At the r2SCAN+rVV10 and r2SCAN level, AuPS2 (space group Pm) shows a C46 of -1.8 GPa. According to r2SCAN+rVV10, Ag2InGeSe4 (space group Pmn21) has a C44 of 9.7 GPa, a C55 of 11.9 GPa and a C66 of 9.9 GPa. At the r2SCAN level, orthorhombic Tb2FeC4 (space group Ibam) shows a C44 of 53.5 GPa, a C55 of 73.0 GPa and a C66 of 44.7 GPa. At the r2SCAN level, tetragonal Cr3Ni12Ga (space group P4/mmm) shows a C11 of 265 GPa, a C12 of 159 GPa, a C13 of 163 GPa, a C33 of 264 GPa, a C44 of 141 GPa and a C66 of 143 GPa. According to r2SCAN+rVV10, triclinic C17H13FO2 (space group P-1) has a C11 of 19.1 GPa, a C12 of 10.7 GPa, a C13 of 10.4 GPa, a C22 of 23.9 GPa, a C23 of 14.6 GPa and a C33 of 16.6 GPa. According to r2SCAN, tetragonal Ru2ZnAl3 (space group P4/mmm) has a C11 of 289 GPa, a C12 of 117 GPa, a C13 of 114 GPa, a C33 of 279 GPa, a C44 of 112 GPa and a C66 of 112 GPa. According to r2SCAN, tetragonal La2Y4Ge3O2 (space group I4/mmm) has a C11 of 162 GPa, a C12 of 70.0 GPa, a C13 of 34.8 GPa, a C33 of 146 GPa, a C44 of 37.3 GPa and a C66 of 71.2 GPa. At the r2SCAN level, ZnBeS2 (space group P3m1) shows a C11 of 145 GPa, a C12 of 56.2 GPa, a C13 of 43.6 GPa, a C33 of 195 GPa, a C44 of 39.8 GPa and a C14 of 3.1 GPa. According to r2SCAN+rVV10, C8H8Cl2CuN4O8 (space group C2/c) has a C44 of 30.6 GPa, a C55 of 15.8 GPa, a C66 of 8.1 GPa, a C15 of -13.0 GPa, a C25 of -3.7 GPa and a C35 of -10.6 GPa. At the r2SCAN level, triclinic Ba3Al3N5 (space group P-1) shows a C11 of 180 GPa, a C12 of 60.4 GPa, a C13 of 54.9 GPa, a C22 of 174 GPa, a C23 of 81.5 GPa and a C33 of 170 GPa. According to r2SCAN, Ca2IrCu3 (space group R-3m) has a C11 of 147 GPa, a C12 of 69.6 GPa, a C13 of 72.8 GPa, a C33 of 178 GPa, a C44 of 45.0 GPa and a C14 of 10.2 GPa. According to r2SCAN, orthorhombic TaMoB4 (space group Immm) has a C44 of 199 GPa, a C55 of 190 GPa and a C66 of 238 GPa.